Simulation summary

r²SCAN gives a C dopant on an O site complexed with H at an interstitial site in monoclinic ZrO₂ (P2₁/c) (remark: C_O–H_i(+7) may not be converged) a metastable transition level above valence band (+7/+6) of 2.11 eV.